Q: What does r2SCAN give for NaLiY₂S₄ (Imma)?
A: The unit cell volume is 692.8 Å³, the number of formula units Z is 4 and the volume per atom is 21.65 Å³.

Q: What does BLYP give for sodium tantalate (NaTaO₃) (R3c)?
A: The unit cell volume (hexagonal axes, 30 atoms) is 375.8 Å³.